VRuPt$_2$ (P4/mmm) was studied in r²SCAN + spin-orbit coupling, where its V orbital moment for magnetization along the a axis equals 0.011 μ_B.
Ta$_2$Fe$_3$Ru (P6$_3$/mmc) was studied in r²SCAN + spin-orbit coupling, where its μ$_{orb}$ of Fe (spins ∥ c) equals 0.056 μ_B and its Fe orbital moment for magnetization along the a axis equals 0.085 μ_B.